DFT results

| Compound | Space group | Method | Result |
|---|---|---|---|
| NaLaSe2 | P-3m1 | WC | volume of the conventional unit cell (Z = 1) 115.0 Å³ |
| Fe2Co3PtNi2 | R3m | EAM (force field) | volume of the conventional unit cell (hexagonal axes, Z = 3) 278.4 Å³ |
| tetragonal ZnO | P4/nmm | DFT (LDA) | volume of the conventional unit cell (4 atoms) 47.86 Å³ |
| rhombohedral LiCo3Fe3Si3Ge | R3m | PET-OMat-S (machine-learned potential) | volume of the conventional unit cell (hexagonal axes, 33 atoms) 389.6 Å³ |
| Ti2Al7 | Fmmm | SevenNet-l3i5 (machine-learned potential) | volume of the conventional unit cell (36 atoms) 581.6 Å³; volume per atom 16.16 Å³ |
| TiC2O6 | C222 | PBE+U | volume of the conventional unit cell (Z = 2) 210.1 Å³; volume per atom 11.67 Å³ |
| hexagonal Hf4AuGeC2 | P-6m2 | DFT (PBEsol) | volume of the conventional unit cell (Z = 1) 126.1 Å³ |
| orthorhombic TiMo | Pmmn | PET-OMat-S (machine-learned potential) | volume of the conventional unit cell 257.9 Å³; number of atoms in the cell 16; volume per atom 16.12 Å³ |
| tetragonal YPd2As2 | P4/nmm | DFT (r2SCAN) | volume of the conventional unit cell 186.6 Å³; number of formula units Z 2 |
| monoclinic LiAgF4 | P2_1/c | DFT (r2SCAN) | volume of the conventional unit cell 309.4 Å³; number of formula units Z 4 |
| Nd3Pr2Mn19B6 | P6/mmm | DFT (PBE) | volume of the conventional unit cell (Z = 1) 414.3 Å³ |
| cubic BaNiGa | P2_13 | DFT (r2SCAN) | volume of the conventional unit cell 295.1 Å³; number of formula units Z 4 |
| tetragonal TaMoCo6 | I4mm | EAM (force field) | volume of the conventional unit cell (Z = 2) 197.1 Å³ |
| monoclinic ordered Ta0.5Nb0.5MoAs4 | Pm | hybrid DFT (HSE06) | volume of the conventional unit cell 206.2 Å³; number of atoms in the cell 12 |
| trigonal Mg2Pd3Sb | P-3m1 | PET-OMat-S (machine-learned potential) | volume of the conventional unit cell (Z = 1) 102.1 Å³ |
| hexagonal Zr3Al3C5 | P6_3/mmc | PET-MAD-S 1.6 (machine-learned potential) | volume of the conventional unit cell (22 atoms) 269.4 Å³ |